Calculated properties

We ran r2SCAN+rVV10 on Cs2RbAg2Br7 in I4/mmm and found that its colour CIELAB (L*) is 29, its colour CIELAB (a*) is 21, its colour CIELAB (b*) is 23 and its colour CIELAB (C*) is 31.